First-principles data

| crystal | space group | theory | volume of the conventional unit cell (16 atoms) [Å³] | volume per atom [Å³] |
|---|---|---|---|---|
| C₂H₃CuClN | P2₁/m, monoclinic | LDA | 177.8 | 11.11 |